Simulation summary

Crystal & Symmetry & Case & Functional & Remark & Result & measured \\
\hline
ScNi₄P₃ & P4/mmm & - & r²SCAN & - & incompressibility 180 GPa & - \\
ordered In₀.₇₅Al₀.₂₅P₀.₇₅As₀.₂₅ & Pmm2 & - & HSE & - & theoretical largest energy gap near the Fermi level 1.510 eV; theoretical energy gap between occupied and unoccupied states 1.510 eV & - \\
amorphous Hf₀.₇₆La₀.₁₄Al₀.₁O₁.₈₈ & - & - & r2SCAN+rVV10 & a learned potential made the glass; this method failed its lab check; its conductivities tend to be low & Allen-Feldman thermal conductivity at 100 K 0.400 W/mK; Allen-Feldman thermal conductivity at 150 K 0.550 W/mK; Allen-Feldman thermal conductivity at 200 K 0.664 W/mK; Allen-Feldman thermal conductivity at 250 K 0.747 W/mK; Allen-Feldman thermal conductivity at 400 K 0.881 W/mK; Allen-Feldman thermal conductivity at 500 K 0.923 W/mK & - \\
AgTeSe₂ & Pmn2₁ & - & r2SCAN+rVV10 & - & elastic constant C11 39.1 GPa; elastic constant C12 14.1 GPa; elastic constant C13 17.7 GPa; elastic constant C22 80.4 GPa; elastic constant C23 31.6 GPa; elastic constant C33 36.8 GPa & - \\
Sr2La2Cr3MoO12 & C2/m & - & r2SCAN+U & - & saturation magnetisation μ_0M_s 0.098 T & - \\
CaSnO3 & R-3 & - & r²SCAN & - & κ_L along the highest-κ direction at 300 K (r2SCAN, BTE) 13.82 W/mK & - \\
Cs₃YU₂Te₆ & C2/m & - & r2SCAN+rVV10 & - & cohesive energy (E_coh) 4.21 eV per atom; crystallographic density D_x 5.90 g cm⁻³; E_form (SOC) -1.365 eV per atom & - \\
GeSe & Cmcm & - & r2SCAN+rVV10 & - & ΔE_f -0.21 eV per atom & GeSe (Pnma): formation enthalpy -50.3 kJ/mol (298.15 K) \\
FrPtTl & C2/m & - & r²SCAN & - & V_zz(Fr) -11.5 ×10²¹ V/m²; η_Q(Fr) 0.33; V_zz(Tl) 16.6 ×10²¹ V/m²; η_Q(Tl) 0.48 & - \\
Os₂TiAl & P6₃/mmc & - & r²SCAN & - & crystallographic density D_x 12.08 g cm⁻³; energy relative to competing phases 370 meV/atom; cohesive energy (E_coh) 6.42 eV per atom; density of states at the Fermi energy 0.78 per eV per atom & - \\
MnFe₂Ni & P4/mmm & -1.6% biaxial strain in the (001) plane & r²SCAN & - & magnetization M 2.45 μB/atom & - \\
Au2RuO6 & P-1 & - & r²SCAN & - & cell volume per atom 16.4 Å³/atom & - \\